r²SCAN run on V2SnO7 (space group Pa-3, No. 205) finished: shear modulus μ = 31.9 GPa, Young's modulus = 82.6 GPa, transverse contraction ratio = 0.30, ρ = 3.27 g/cm^3, bulk modulus (K) = 67.3 GPa, universal elastic anisotropy index = 0.46
r2SCAN+rVV10 run on BiNd2N (space group P4/nmm, No. 129) finished: real relative permittivity (n² − k²) at 633 nm = 12, imaginary relative permittivity (2nk) at 633 nm = 8.8
r²SCAN run on Sn4PdIr3La2 (space group P-4m2, No. 115) finished: D(EF) with spin-orbit interaction = 0.67 per eV per atom
r²SCAN run on BiMgO3 (space group P21/c) finished: bulk-to-shear modulus ratio = 2.16, longitudinal wave speed cL = 5.56 km/s, transverse sound velocity = 2.98 km/s, average acoustic velocity = 3.32 km/s, θD = 423 K, theoretical minimum κL = 1.2 W m⁻¹ K⁻¹